DFT results

Calculations on Fe7O2F14 (#2) with r2SCAN+U yield a Weiss temperature θW of -385 K.